Simulation summary

Within HSE06, rhombohedral Gd3ScO6 [No. 148] is found to have an optical dielectric constant of 3.78, an index of refraction of 1.95, a birefringence of 0.025, a reflectance R (hν < Eg) of 0.103 and an electronic polarizability volume of 16.9 Å³ per formula unit.
ZnAl3SiN5 [P2221] was studied in r2SCAN, where its optical dielectric constant equals 4.50, its lowest optical phonon frequency at Γ equals 101 cm-1, its maximum phonon frequency ω_max at Γ (with NAC) equals 1009 cm-1 and its mean polar phonon frequency equals 600 cm-1.
rhombohedral MgNiO3 [No. 148] was studied in HSE06, where its optical dielectric constant equals 6.07, its index of refraction equals 2.46, its birefringence equals 0.448, its reflectance R (hν < Eg) equals 0.179 and its electronic polarizability volume equals 6.97 Å³ per formula unit.
orthorhombic CaYGa3O7 [No. 35] was studied in HSE06, where its optical dielectric constant equals 3.25, its index of refraction equals 1.80, its birefringence equals 0.031, its reflectance R (hν < Eg) equals 0.082 and its electronic polarizability volume equals 16.2 Å³ per formula unit.
In7AlP8 [F-43m] was studied in r2SCAN and r2SCAN+rVV10, where its optical dielectric constant equals 9.20, its ionic permittivity equals 2.80, its index of refraction equals 3.03, its birefringence equals 0.000, its reflectance R (hν < Eg) equals 0.254 and its electronic polarizability volume equals 69.3 Å³ per formula unit.
Within HSE06, tetragonal Ba2SrIn2O6 [No. 139] is found to have an optical dielectric constant of 3.88, an index of refraction of 1.97, a birefringence of 0.062, a reflectance R (hν < Eg) of 0.107 and an electronic polarizability volume of 21.3 Å³ per formula unit.
Within HSE06, Sr2Ag2ZrS5 [C2/m] is found to have an optical dielectric constant of 6.56, an index of refraction of 2.56, a birefringence of 0.264, a reflectance R (hν < Eg) of 0.192 and an electronic polarizability volume of 35.0 Å³ per formula unit.
Within r2SCAN, rhombohedral CaGeTe2 [No. 166] is found to have an optical dielectric constant of 12.05.
Within r2SCAN and r2SCAN+rVV10, tetragonal BaMgBiF [No. 129] is found to have an optical dielectric constant of 7.17, an ionic permittivity of 7.59, an index of refraction of 2.68, a birefringence of 0.468, a reflectance R (hν < Eg) of 0.208 and an electronic polarizability volume of 17.0 Å³ per formula unit.
monoclinic La2NiSnO6 [No. 14] was studied in r2SCAN+U and HSE06, where its optical dielectric constant equals 4.33, its ionic permittivity equals 16.0, its index of refraction equals 2.08, its birefringence equals 0.028, its reflectance R (hν < Eg) equals 0.123 and its electronic polarizability volume equals 16.3 Å³ per formula unit.
Within r2SCAN, trigonal Ag2InGaO4 [No. 164] is found to have an optical dielectric constant of 5.35, an ionic permittivity of 4.69, an index of refraction of 2.31, a birefringence of 0.082, a reflectance R (hν < Eg) of 0.157 and an electronic polarizability volume of 15.1 Å³ per formula unit.
weberite-type Na2Te2O7 was studied in r2SCAN, where its optical dielectric constant equals 3.52, its ionic permittivity equals 8.31, its index of refraction equals 1.88, its birefringence equals 0.075, its reflectance R (hν < Eg) equals 0.093 and its electronic polarizability volume equals 14.9 Å³ per formula unit.
rhombohedral TlHoSe2 [No. 166] was studied in HSE06, where its optical dielectric constant equals 7.26, its index of refraction equals 2.69, its birefringence equals 0.143, its reflectance R (hν < Eg) equals 0.210 and its electronic polarizability volume equals 18.2 Å³ per formula unit.
trigonal thallium aluminum sulfate [No. 164] was studied in HSE06, where its optical dielectric constant equals 2.52, its index of refraction equals 1.59, its birefringence equals 0.005, its reflectance R (hν < Eg) equals 0.051 and its electronic polarizability volume equals 13.9 Å³ per formula unit.
Within r2SCAN, alpha-cesium fluorosulfite is found to have an optical dielectric constant of 2.30, an ionic permittivity of 3.24, an index of refraction of 1.52, a birefringence of 0.056, a reflectance R (hν < Eg) of 0.042 and an electronic polarizability volume of 7.60 Å³ per formula unit.
Within r2SCAN, TbBi2O4Cl [P4/mmm] is found to have an optical dielectric constant of 5.10, an ionic permittivity of 19.7, an index of refraction of 2.26, a birefringence of 0.149, a reflectance R (hν < Eg) of 0.149 and an electronic polarizability volume of 18.5 Å³ per formula unit.
tetragonal AuInTe2 [No. 121] was studied in r2SCAN and r2SCAN+rVV10, where its optical dielectric constant equals 8.61, its ionic permittivity equals 2.71, its index of refraction equals 2.93, its birefringence equals 0.200, its reflectance R (hν < Eg) equals 0.242 and its electronic polarizability volume equals 22.8 Å³ per formula unit. Experiment gives AuInTe2 (amorphous) a refractive index of 3.8 (film, at 650 nm).
tetragonal PtTiO4 [No. 109] was studied in HSE06, where its optical dielectric constant equals 6.92, its index of refraction equals 2.63, its birefringence equals 0.244, its reflectance R (hν < Eg) equals 0.202 and its electronic polarizability volume equals 10.2 Å³ per formula unit.
Within HSE06, orthorhombic RbPbPS4 [No. 19] is found to have an optical dielectric constant of 4.75, an index of refraction of 2.18, a birefringence of 0.315, a reflectance R (hν < Eg) of 0.137 and an electronic polarizability volume of 24.6 Å³ per formula unit.
Within HSE06, CsCa(NO2)3 [R3] is found to have an optical dielectric constant of 2.41, an index of refraction of 1.55, a birefringence of 0.013, a reflectance R (hν < Eg) of 0.047 and an electronic polarizability volume of 12.9 Å³ per formula unit.
Within HSE06, monoclinic TiV3O9 [No. 9] is found to have an optical dielectric constant of 4.65, an index of refraction of 2.16, a birefringence of 0.072, a reflectance R (hν < Eg) of 0.134 and an electronic polarizability volume of 26.3 Å³ per formula unit.
Within r2SCAN and r2SCAN+rVV10, orthorhombic tetraindium tritelluride [No. 58] is found to have an optical dielectric constant of 17.0, an ionic permittivity of 14.1, an index of refraction of 4.12, a birefringence of 0.425, a reflectance R (hν < Eg) of 0.372 and an electronic polarizability volume of 45.2 Å³ per formula unit.
Within r2SCAN, zincospiroffite (Zn2Te3O8) is found to have an optical dielectric constant of 4.06, an ionic permittivity of 12.9, an index of refraction of 2.02, a birefringence of 0.251, a reflectance R (hν < Eg) of 0.113 and an electronic polarizability volume of 23.2 Å³ per formula unit.
Within HSE06, monoclinic Mg2HfTiN4 [No. 10] is found to have an optical dielectric constant of 7.78, an index of refraction of 2.79, a birefringence of 0.493, a reflectance R (hν < Eg) of 0.223 and an electronic polarizability volume of 13.9 Å³ per formula unit.
triclinic Ag5O2(PO4)2 [No. 2] was studied in PBEsol+U (remark: has imaginary modes), where its optical dielectric constant equals 12.3, its index of refraction equals 3.51, its birefringence equals 2.463, its reflectance R (hν < Eg) equals 0.310, its electronic polarizability volume equals 43.9 Å³ per formula unit and its ωLO,max equals 1023 cm-1.
rhombohedral CuNbF6 [No. 148] was studied in HSE06, where its optical dielectric constant equals 3.50, its index of refraction equals 1.87, its birefringence equals 0.082, its reflectance R (hν < Eg) equals 0.092 and its electronic polarizability volume equals 11.9 Å³ per formula unit.
orthorhombic Sr2Ga2O5 [No. 61] was studied in HSE06, where its optical dielectric constant equals 3.21, its index of refraction equals 1.79, its birefringence equals 0.009, its reflectance R (hν < Eg) equals 0.080 and its electronic polarizability volume equals 13.0 Å³ per formula unit.
rocksalt silver chloride [No. 225] was studied in HSE06, where its optical dielectric constant equals 4.18, its index of refraction equals 2.05, its birefringence equals 0.000, its reflectance R (hν < Eg) equals 0.118 and its electronic polarizability volume equals 5.24 Å³ per formula unit. Experimentally, it has an electronic permittivity of 4.04 (square of refractive index) and a refractive index of 2.071 (cubic, 293 K).
Within HSE06, Na2TeO3 [P21/c] is found to have an optical dielectric constant of 3.18, an index of refraction of 1.78, a birefringence of 0.114, a reflectance R (hν < Eg) of 0.079 and an electronic polarizability volume of 8.67 Å³ per formula unit.
Within r2SCAN, monoclinic BiAuO2 [No. 15] is found to have an optical dielectric constant of 6.44, a lowest optical phonon frequency at Γ of 48 cm-1 and a maximum phonon frequency ω_max at Γ (with NAC) of 636 cm-1.
quartz-type aluminum arsenate was studied in HSE06, where its optical dielectric constant equals 2.49, its index of refraction equals 1.58, its birefringence equals 0.013, its reflectance R (hν < Eg) equals 0.050 and its electronic polarizability volume equals 6.53 Å³ per formula unit. As measured, AlAsO4 (P3121) has a refractive index of 1.596 (trigonal, at 589.6 nm).
rhombohedral K4ZnAs2 [No. 166] was studied in HSE06, where its optical dielectric constant equals 4.43, its index of refraction equals 2.10, its birefringence equals 0.296, its reflectance R (hν < Eg) equals 0.126 and its electronic polarizability volume equals 31.8 Å³ per formula unit.